Simulation summary

[phonons at Γ and the response to a field (r2SCAN)] hexagonal ScAlCO (space group P63mc, #186): AMSET input static dielectric constant ε_0 = 19.2, polar phonon effective energy ħω_eff = 77 meV
[phonons at Γ and the response to a field (r2SCAN+rVV10)] tetragonal CsKTe (space group P4/nmm, #129): AMSET input static dielectric constant ε_0 = 7.4, polar phonon effective energy ħω_eff = 12 meV
[phonons at Γ and the response to a field (r2SCAN+rVV10)] triclinic Ge2Te3 (space group P1, #1): AMSET input static dielectric constant ε_0 = 10.2, polar phonon effective energy ħω_eff = 14 meV